Calculated properties

Calculations on Bi2TiO5 (Pnma, #62) with r2SCAN meta-GGA yield a frequency of the strongest IR mode of 172 cm⁻¹, an IIR of the strongest band of 1630 km/mol, a total IR intensity of 10044 km/mol and a highest polar longitudinal optical phonon frequency of 844 cm⁻¹. Calculations on CoSn(SO4)2 (P-1, #2) with r2SCAN+U and HSE06 yield a frequency of the strongest IR mode of 1006 cm⁻¹, an IIR of the strongest band of 2865 km/mol, a total IR intensity of 9517 km/mol and a highest polar longitudinal optical phonon frequency of 1255 cm⁻¹. Calculations on Ag2GaAlO4 (I-4) with r2SCAN meta-GGA yield a frequency of the strongest IR mode of 771 cm⁻¹, an IIR of the strongest band of 1201 km/mol, a total IR intensity of 4314 km/mol and a highest polar longitudinal optical phonon frequency of 826 cm⁻¹. With r2SCAN+rVV10 and r2SCAN, we obtain for BaGeSiS4 (P2_1/m, #11) a frequency of the strongest IR mode of 486 cm⁻¹, an IIR of the strongest band of 635 km/mol, a total IR intensity of 2633 km/mol and a highest polar longitudinal optical phonon frequency of 580 cm⁻¹. With r2SCAN meta-GGA, we obtain for Ba6Nb2O11 (P1) a frequency of the strongest IR mode of 547 cm⁻¹, an IIR of the strongest band of 1365 km/mol, a total IR intensity of 18679 km/mol and a highest polar longitudinal optical phonon frequency of 756 cm⁻¹. With PBEsol+U, we obtain for SrV3O7 (Pnma) a frequency of the strongest IR mode of 543 cm⁻¹, an IIR of the strongest band of 2224 km/mol, a total IR intensity of 6988 km/mol and a highest polar longitudinal optical phonon frequency of 1052 cm⁻¹. Calculations on PtIn6Ge2O9 (Fm-3m, #225) with r2SCAN meta-GGA yield a frequency of the strongest IR mode of 369 cm⁻¹, an IIR of the strongest band of 8418 km/mol, a total IR intensity of 14548 km/mol and a highest polar longitudinal optical phonon frequency of 758 cm⁻¹. Calculations on Na5Pr4Si4O16F (I-4, #82) with r2SCAN meta-GGA yield a frequency of the strongest IR mode of 927 cm⁻¹, an IIR of the strongest band of 4192 km/mol, a total IR intensity of 18064 km/mol and a highest polar longitudinal optical phonon frequency of 1028 cm⁻¹. With r2SCAN meta-GGA, we obtain for HfSnO4 (Cmmm, #65) a frequency of the strongest IR mode of 348 cm⁻¹, an IIR of the strongest band of 1997 km/mol, a total IR intensity of 5901 km/mol and a highest polar longitudinal optical phonon frequency of 740 cm⁻¹. Calculations on BiSe2 (C2/m) with r2SCAN+rVV10 and r2SCAN yield a frequency of the strongest IR mode of 60 cm⁻¹, an IIR of the strongest band of 478 km/mol, a total IR intensity of 870 km/mol and a highest polar longitudinal optical phonon frequency of 199 cm⁻¹. With r2SCAN meta-GGA, we obtain for normal spinel Mg2TiO4 a frequency of the strongest IR mode of 389 cm⁻¹, an IIR of the strongest band of 2907 km/mol, a total IR intensity of 5716 km/mol and a highest polar longitudinal optical phonon frequency of 833 cm⁻¹. Calculations on NbSeBr3 (P2/c, #13) with r2SCAN+rVV10 and r2SCAN yield a frequency of the strongest IR mode of 227 cm⁻¹, an IIR of the strongest band of 219 km/mol, a total IR intensity of 501 km/mol and a highest polar longitudinal optical phonon frequency of 336 cm⁻¹. With r2SCAN meta-GGA, we obtain for Dy2Se3 (Pnma, #62) a frequency of the strongest IR mode of 142 cm⁻¹, an IIR of the strongest band of 341 km/mol, a total IR intensity of 1333 km/mol and a highest polar longitudinal optical phonon frequency of 211 cm⁻¹. With r2SCAN+U and HSE06, we obtain for FePO4·2H2O (P2_1/c, #14) a frequency of the strongest IR mode of 3144 cm⁻¹, an IIR of the strongest band of 2107 km/mol, a total IR intensity of 14467 km/mol and a highest polar longitudinal optical phonon frequency of 3547 cm⁻¹. Calculations on TlCu(SeO4)(OH) (P2_1/m, #11) with r2SCAN and HSE06 yield a frequency of the strongest IR mode of 844 cm⁻¹, an IIR of the strongest band of 850 km/mol, a total IR intensity of 3991 km/mol and a highest polar longitudinal optical phonon frequency of 3663 cm⁻¹. With r2SCAN+rVV10 and r2SCAN, we obtain for Y5AgSe8 (F-43m, #216) a frequency of the strongest IR mode of 215 cm⁻¹, an IIR of the strongest band of 1339 km/mol, a total IR intensity of 3931 km/mol and a highest polar longitudinal optical phonon frequency of 252 cm⁻¹. Calculations on Sr4V4O11 (Pm, #6) with r2SCAN+U and HSE06 yield a frequency of the strongest IR mode of 326 cm⁻¹, an IIR of the strongest band of 2499 km/mol, a total IR intensity of 27684 km/mol and a highest polar longitudinal optical phonon frequency of 788 cm⁻¹. With r2SCAN meta-GGA, we obtain for MgSnF4 (P-1, #2) a frequency of the strongest IR mode of 375 cm⁻¹, an IIR of the strongest band of 243 km/mol, a total IR intensity of 2046 km/mol and a highest polar longitudinal optical phonon frequency of 560 cm⁻¹. Calculations on TeO2 (Pnma, #62) with r2SCAN+rVV10 and r2SCAN yield a frequency of the strongest IR mode of 94 cm⁻¹, an IIR of the strongest band of 1378 km/mol, a total IR intensity of 3284 km/mol and a highest polar longitudinal optical phonon frequency of 807 cm⁻¹. With r2SCAN meta-GGA, we obtain for Li3Ba2NbN4 (C2/c, #15) a frequency of the strongest IR mode of 639 cm⁻¹, an IIR of the strongest band of 2057 km/mol, a total IR intensity of 9311 km/mol and a highest polar longitudinal optical phonon frequency of 816 cm⁻¹. Calculations on LuPS4 (P2_1/c, #14) with r2SCAN+rVV10 and r2SCAN yield a frequency of the strongest IR mode of 606 cm⁻¹, an IIR of the strongest band of 497 km/mol, a total IR intensity of 1737 km/mol and a highest polar longitudinal optical phonon frequency of 639 cm⁻¹. Calculations on Ba2SiSe2S2 (P2_1/m, #11) with r2SCAN+rVV10 and r2SCAN yield a frequency of the strongest IR mode of 427 cm⁻¹, an IIR of the strongest band of 424 km/mol, a total IR intensity of 1926 km/mol and a highest polar longitudinal optical phonon frequency of 547 cm⁻¹. Calculations on Mg2FeNbO6 (R3, #146) with r2SCAN+U and HSE06 yield a frequency of the strongest IR mode of 411 cm⁻¹, an IIR of the strongest band of 1937 km/mol, a total IR intensity of 11364 km/mol and a highest polar longitudinal optical phonon frequency of 801 cm⁻¹. Calculations on MgGaAlSe4 (I-4) with r2SCAN+rVV10 and r2SCAN yield a frequency of the strongest IR mode of 369 cm⁻¹, an IIR of the strongest band of 552 km/mol, a total IR intensity of 1975 km/mol and a highest polar longitudinal optical phonon frequency of 394 cm⁻¹. Calculations on Cu2ZnZrS4 (I-42m, #121) with r2SCAN meta-GGA yield a frequency of the strongest IR mode of 354 cm⁻¹, an IIR of the strongest band of 1012 km/mol, a total IR intensity of 2307 km/mol and a highest polar longitudinal optical phonon frequency of 392 cm⁻¹. With r2SCAN+rVV10 and r2SCAN, we obtain for Ca2MgAs2 (Cmc2_1, #36) a frequency of the strongest IR mode of 192 cm⁻¹, an IIR of the strongest band of 449 km/mol, a total IR intensity of 1780 km/mol and a highest polar longitudinal optical phonon frequency of 334 cm⁻¹. With r2SCAN meta-GGA, we obtain for Y4O4S3 (Amm2) a frequency of the strongest IR mode of 366 cm⁻¹, an IIR of the strongest band of 2189 km/mol, a total IR intensity of 8139 km/mol and a highest polar longitudinal optical phonon frequency of 572 cm⁻¹. Calculations on CoSeO3·2H2O (P21/c) with r2SCAN+U and HSE06 yield a frequency of the strongest IR mode of 3371 cm⁻¹, an IIR of the strongest band of 1324 km/mol, a total IR intensity of 9795 km/mol and a highest polar longitudinal optical phonon frequency of 3577 cm⁻¹. Calculations on BeSiAsP (I2_12_12_1, #24) with r2SCAN meta-GGA yield a frequency of the strongest IR mode of 546 cm⁻¹, an IIR of the strongest band of 267 km/mol, a total IR intensity of 1101 km/mol and a highest polar longitudinal optical phonon frequency of 580 cm⁻¹. With r2SCAN meta-GGA, we obtain for BaBi2Al2O7 (R32, #155) a frequency of the strongest IR mode of 716 cm⁻¹, an IIR of the strongest band of 1680 km/mol, a total IR intensity of 7257 km/mol and a highest polar longitudinal optical phonon frequency of 961 cm⁻¹. Calculations on Ba2NiTe4O10Cl2 (P-1, #2) with r2SCAN+U and HSE06 yield a frequency of the strongest IR mode of 573 cm⁻¹, an IIR of the strongest band of 2031 km/mol, a total IR intensity of 11986 km/mol and a highest polar longitudinal optical phonon frequency of 774 cm⁻¹. With r2SCAN meta-GGA, we obtain for Ba2HfO4 (I4/mmm) a frequency of the strongest IR mode of 291 cm⁻¹, an IIR of the strongest band of 1708 km/mol, a total IR intensity of 6783 km/mol and a highest polar longitudinal optical phonon frequency of 640 cm⁻¹.